Meep, on r2SCAN+rVV10 with the gap of HSE06 predicts that Ca2Bi10O17 in P1 has an efficiency of a flat lens's zone at 633 nm of 50.8 %.